DFT results

When Ti2Te3 (R-3c) is calculated with r2SCAN+rVV10, the nearest neighbours (Ti–Te) is 2.79 Å.
When Pr3Si2 (P4/mbm) is calculated with DFT (r2SCAN), the nearest neighbours (Si–Si) is 2.44 Å and the nearest neighbours (Pr–Si) is 3.19 Å.